DFT results

With r2SCAN, we obtain for Rh<sub>3</sub>SnB [I4/mcm] a cell volume of 278.4 Å³ and a number of formula units Z of 4.
With PBE, we obtain for Ba<sub>2</sub>SnPbS<sub>4</sub> [P2<sub>1</sub>] a conventional cell volume of 499.2 Å³, a number of atoms in the cell of 16 and a volume per atom of 31.20 Å³.
Calculations on LiAg<sub>2</sub>AsO<sub>4</sub> [I-42m] with SevenNet-l3i5 (machine-learned potential) yield a cell volume (Z = 2) of 222.8 Å³.
Calculations on Hf<sub>3</sub>Ti<sub>3</sub>Mo<sub>2</sub>N<sub>8</sub> [P2/m] with r2SCAN yield a cell volume V of 167.6 Å³ and a number of formula units Z of 1.
Calculations on Hf3TaBi2As2 [P3m1] with r2SCAN yield a volume of the conventional unit cell (Z = 1) of 175.4 Å³.
Calculations on wurtzite ZnS with r²SCAN+rVV10 yield a unit cell volume of 77.52 Å³ and a number of formula units Z of 2.
With LDA, we obtain for AlB<sub>3</sub>P<sub>4</sub> [P-43m] a volume of the conventional unit cell of 107.4 Å³, a number of formula units Z of 1 and a volume per atom of 13.43 Å³.
Calculations on Ba2Sr2Cd4Si3Ge [I4mm] with PBEsol yield a cell volume V of 629.6 Å³, a number of atoms in the cell of 24 and a volume per atom of 26.23 Å³.
With r²SCAN+rVV10, we obtain for Na2TlBiSe4 [P2/m] a conventional cell volume (Z = 1) of 205.4 Å³ and a volume per atom of 25.67 Å³.
With MACE-MPA-0 (machine-learned potential), we obtain for VCrRu<sub>10</sub> [P1] a unit-cell volume (Z = 1) of 165.0 Å³.
Calculations on Fe2CoNi [Pmmm] with r2SCAN yield a volume of the unit cell (8 atoms) of 91.60 Å³.
With PET-OMat-S (machine-learned potential), we obtain for GeSi<sub>7</sub>C<sub>2</sub> [Imm2] a conventional cell volume of 318.2 Å³ and a number of formula units Z of 2.
Calculations on Zr<sub>3</sub>WSSe<sub>7</sub> [Pm] with r²SCAN+rVV10 yield a unit-cell volume of 286.5 Å³ and a number of atoms in the cell of 12.
Calculations on Mg<sub>2</sub>Lu<sub>2</sub>Zr [I4/mmm] with HSE06 yield a unit-cell volume (Z = 2) of 257.8 Å³.
Calculations on Ca<sub>2</sub>Cd<sub>2</sub>P<sub>3</sub> [C2/m] with PBEsol yield a cell volume (Z = 4) of 604.6 Å³.
With SevenNet-l3i5 (machine-learned potential), we obtain for Li<sub>2</sub>NbSbO<sub>6</sub> [R3] a cell volume (hexagonal axes, 30 atoms) of 353.0 Å³.
Calculations on LiAgO<sub>2</sub> [C2/c] with SevenNet-l3i5 (machine-learned potential) yield a volume of the unit cell (16 atoms) of 205.0 Å³ and a volume per atom of 12.81 Å³.
With r2SCAN, we obtain for Hf<sub>2</sub>Ta<sub>2</sub>CN<sub>3</sub> [Cmmm] a cell volume V (Z = 2) of 181.1 Å³.
With PBEsol, we obtain for Ti<sub>5</sub>NbC<sub>3</sub> [P31m] a cell volume V (9 atoms) of 116.9 Å³.
With PBEsol, we obtain for Ru<sub>4</sub>Ir<sub>5</sub> [I4/mmm] a volume of the unit cell (18 atoms) of 247.0 Å³ and a volume per atom of 13.72 Å³.
With r2SCAN, we obtain for Tm<sub>3</sub>S<sub>4</sub> [C2/m] a cell volume of 327.0 Å³ and a number of formula units Z of 2.
With PET-MAD-S 1.6 (machine-learned potential), we obtain for chalcopyrite CuGaTe<sub>2</sub> a conventional cell volume (Z = 4) of 438.8 Å³.
Calculations on HfSn<sub>2</sub>S<sub>4</sub>Se<sub>2</sub> [Cm] with r²SCAN+D3(BJ) yield a unit cell volume (Z = 2) of 433.8 Å³.
Calculations on KSrPS<sub>4</sub> [Pnma] with r²SCAN+rVV10 yield a unit cell volume (28 atoms) of 723.0 Å³ and a volume per atom of 25.82 Å³.
With LDA, we obtain for half-Heusler ScAuSn [F-43m] a cell volume of 256.6 Å³, a number of atoms in the cell of 12 and a volume per atom of 21.38 Å³.
With MACE-MPA-0 (machine-learned potential), we obtain for TlGaSeTe [P4/mbm] a unit-cell volume (Z = 4) of 488.6 Å³.
Calculations on ReSi [P2<sub>1</sub>3] with PET-OMAD-S (machine-learned potential) yield a cell volume of 107.8 Å³ and a number of atoms in the cell of 8.
Calculations on ordered ThSn<sub>0.5</sub>Si<sub>1.5</sub> [Imm2] with r²SCAN+rVV10 yield a conventional cell volume of 275.2 Å³ and a number of atoms in the cell of 12.
With r2SCAN, we obtain for ZnAlF<sub>5</sub> [C2/c] a cell volume (28 atoms) of 319.2 Å³ and a volume per atom of 11.40 Å³.
Calculations on Pb<sub>2</sub>STe [P2/m] with PET-OMat-S (machine-learned potential) yield a cell volume V of 126.2 Å³, a number of formula units Z of 1 and a volume per atom of 31.54 Å³.
Calculations on Zn<sub>4</sub>BeS<sub>5</sub> [I-4m2] with r2SCAN yield a unit cell volume of 369.6 Å³ and a number of atoms in the cell of 20.
With TPSSh, we obtain for HfO<sub>2</sub> [C2/m] a volume of the unit cell of 260.8 Å³ and a number of formula units Z of 6.